[r2SCAN] V2IrN (space group P-6m2): unit cell volume (Z = 1) = 45.00 Å³, volume per atom = 11.25 Å³
[r2SCAN] Ru2PtNi (space group R3m): unit cell volume (hexagonal axes) = 160.9 Å³, number of atoms in the cell = 12, volume per atom = 13.41 Å³